DFT results

Within WC, Pd2CuSn (Pmma) is found to have a calculated VBM–CBM gap of 0.00 eV.